DFT results

When NbZrN2 (P-6) is calculated with optB86b-vdW, the unit-cell volume is 148.0 Å³ and the number of atoms in the cell is 12.

When TiN is calculated with DFT (PBEsol), the unit-cell volume (8 atoms) is 74.42 Å³.